- La2Co (space group R-3m), on the lattice of La2Rh: PBEsol+DMFT γ_el 8.286 mJ/(mol K²)
- IrRhIn2 (space group Fm-3m): PBEsol+DMFT γ_el 5.888 mJ/(mol K²)
- CaCo2Si2 (space group I4/mmm), +2.4% (001) biaxial strain: PBEsol+DMFT γ_el 7.770 mJ/(mol K²)
- IrCo6Ni5 (space group Cmmm), +4.5% uniaxial strain along [001]: PBEsol+DMFT γ_el 282.8 mJ/(mol K²)
- Co3Ni (space group R-3m), -3% (0001) biaxial strain: PBEsol+DMFT γ_el 49.84 mJ/(mol K²)
- 1T-NbTe2, ultrathin sheet, 1L nanosheet: PBEsol+DMFT γ_el 9.459 mJ/(mol K²)
- FeNiGe4 (space group Cmmm): PBEsol+DMFT γ_el 22.098 mJ/(mol K²)
- TiVZn4 (space group P4/mmm): PBEsol+DMFT γ_el 11.970 mJ/(mol K²)
- PtNi (space group Pmmn), uniaxial strain ε = +2% along [001]: PBEsol+DMFT γ_el 17.236 mJ/(mol K²); vs experimental value: unstrained Pt0.5Ni0.5 (alloy, disordered fcc, Fm-3m): Sommerfeld coefficient = 12.81 mJ/(mol K²) (polycrystal, disordered, low-temperature specific heat)
- Sc2Pd2Sn (space group P4/mbm), (100) face, thickness t = 3.7 Å: PBEsol+DMFT γ_el 4.875 mJ/(mol K²)
- Rh2Ni3 (space group Immm), -1% (100) biaxial strain: PBEsol+DMFT γ_el 35.135 mJ/(mol K²)
- Ti3In (space group Fm-3m), (110) face, thickness t = 6.9 Å: PBEsol+DMFT γ_el 49.36 mJ/(mol K²)